First-principles data

[HSE03] tetragonal Rh-Cu-Al compound RhCuAl2 in P4/mmm: cell volume V (Z = 1) = 52.79 Å³, volume per atom = 13.20 Å³
[hybrid DFT (HSE06)] monoclinic hafnium aluminum nitride Hf2AlN in C2/m: cell volume V = 125.8 Å³, number of atoms in the cell = 8
[DFT-PBE] monoclinic Pb2GeSi3C3Sn3 in Cm: cell volume V = 535.3 Å³, number of formula units Z = 2, volume per atom = 22.30 Å³
[MACE-MPA-0+D3(BJ) (machine-learned potential)] wurtzite aluminum nitride in P6_3mc: cell volume V (4 atoms) = 41.67 Å³
[DFT (r2SCAN)] Ag2CdSiTe4 in I-42m: cell volume V = 504.5 Å³, number of formula units Z = 2, volume per atom = 31.53 Å³
[DFT (r2SCAN)] tetragonal Co-Pt-Cu compound Co4Pt5Cu in P4/mmm: cell volume V = 133.7 Å³, number of atoms in the cell = 10
[DFT (r2SCAN)] tetragonal lithium iron silver arsenide Li2FeAgAs2 in P-4m2: cell volume V = 104.6 Å³, number of formula units Z = 1
[r2SCAN+U+rVV10] monoclinic gold chromium fluoride AuCrF7 in P2_1: cell volume V = 227.7 Å³, number of atoms in the cell = 18
[PET-OMat-S (machine-learned potential)] tetragonal Ta-Cd-Ag compound TaCdAg in P4/nmm: cell volume V (Z = 2) = 112.7 Å³, volume per atom = 18.78 Å³
[DFT (r2SCAN)] monoclinic Be2Ge2As3P in C2: cell volume V = 306.6 Å³, number of atoms in the cell = 16, volume per atom = 19.16 Å³
[r2SCANh] cubic sodium chlorate in P2_13: cell volume V = 277.6 Å³, number of formula units Z = 4
[DFT (r2SCAN)] NaMg4P3 in R-3m: cell volume V (hexagonal axes, 24 atoms) = 513.4 Å³
[SOGGA] cubic Ti4Rh4AsP3 in P-43m: cell volume V = 185.9 Å³, number of atoms in the cell = 12
[DFT (r2SCAN)] cubic BST50 in Fm-3m: cell volume V = 497.9 Å³, number of atoms in the cell = 40, volume per atom = 12.45 Å³
[vdW-DF2] orthorhombic palladium monogermanide: cell volume V = 150.6 Å³, number of atoms in the cell = 8
[r2SCAN+rVV10] tetragonal Li-Pt-Au compound Li2PtAu in I4/mmm: cell volume V (8 atoms) = 110.6 Å³